DFT results

| Formula | Symmetry | Method | Result |
|---|---|---|---|
| MgZn2S3 | #20 | SevenNet-0+D3(BJ) (machine-learned potential) | unit-cell volume (24 atoms) 490.3 Å³ |
| Ca3In2O6 | I4/mmm | r2SCAN+D4 | unit-cell volume 316.3 Å³; number of atoms in the cell 22; volume per atom 14.38 Å³ |
| zinc blende gallium phosphide | - | PET-MAD-S 1.6+D3(BJ) (machine-learned potential) | unit-cell volume (8 atoms) 159.3 Å³ |
| Li3Ag2AuF6 | #12 | HISS+SOC | unit-cell volume 295.9 Å³; number of atoms in the cell 24 |
| Sr4N2BrI | #166 | PBEsol | unit-cell volume (hexagonal axes) 600.3 Å³; number of atoms in the cell 24 |
| SiH3I | #31 | r2SCAN+D3(BJ) | unit-cell volume (10 atoms) 198.3 Å³; volume per atom 19.83 Å³ |
| ZrTiN2 | R-3m | r²SCAN | unit-cell volume (hexagonal axes, 12 atoms) 129.4 Å³ |
| KAu (potassium auride) | #225 | PET-OMAD-S (machine-learned potential) | unit-cell volume 285.9 Å³; number of atoms in the cell 8 |
| CdZn5Se2Te4 | #156 | r²SCAN | unit-cell volume 331.8 Å³; number of formula units Z 1 |
| Th3Ge2 | P4/mbm | PBEsol | unit-cell volume 255.4 Å³; number of formula units Z 2; volume per atom 25.54 Å³ |
| Cs2ZrW3O12 | #212 | r²SCAN | unit-cell volume (72 atoms) 1141 Å³ |
| Mg3HgTi4N8 | #1 | PET-MAD-S 1.6 (machine-learned potential) | unit-cell volume 207.0 Å³; number of formula units Z 1 |
| SiS2 (silicon disulfide) | #14 | rVV10 | unit-cell volume 277.5 Å³; number of atoms in the cell 12 |
| Nb4Mo3Pt | Pmmm | r2SCAN+D3(BJ)-ATM | unit-cell volume (Z = 1) 132.4 Å³ |
| V5Si | Cmmm | r²SCAN | unit-cell volume (Z = 2) 156.6 Å³ |
| SnSi3Ge4 | #215 | PBE | unit-cell volume (8 atoms) 191.4 Å³ |
| BaLu2F8 | #12 | r²SCAN | unit-cell volume (Z = 2) 296.8 Å³ |
| LiCuIn2Te4 | #121 | HSE06 | unit-cell volume 505.9 Å³; number of formula units Z 2; volume per atom 31.62 Å³ |
| Nb2OTe2 | I4/mmm | r2SCAN+rVV10 | unit-cell volume (10 atoms) 234.7 Å³ |
| Zr3IrZn2 | P-3m1 | r²SCAN | unit-cell volume (6 atoms) 108.8 Å³ |
| Co3FeNi4 | #8 | PBEsol | unit-cell volume 167.8 Å³; number of atoms in the cell 16 |
| Rb3Tl3BaI8 | #166 | r2SCAN+rVV10 | unit-cell volume (hexagonal axes) 2174 Å³; number of formula units Z 3 |
| Ca2OF2 | #164 | r²SCAN | unit-cell volume 68.00 Å³; number of formula units Z 1 |
| InAl2Sb3 | #8 | PBE | unit-cell volume 386.3 Å³; number of formula units Z 2 |